Formula  Symmetry  Theory  Plasma energy ħω_p [eV]  Root-mean-square Fermi velocity [×10⁵ m/s]  ρλ [×10⁻¹⁶ Ω m²]  ħω_p,min [eV]  Maximum plasma frequency [eV]  ρ × λ (best axis) [×10⁻¹⁶ Ω m²]
Ga7Sr2Ge  #115  r2SCAN  5.20  9.81  19.4  1.96  6.21  14.0
ScRu2Ga2  P4/mbm  r2SCAN  3.35  4.49  21.0  3.30  3.45  18.8
CoNbTa  #69  r2SCAN  3.53  3.07  13.0  3.39  3.77  11.5
La6Sn3N2  I4/mmm  r2SCAN  0.89  2.66  177  0.60  1.00  145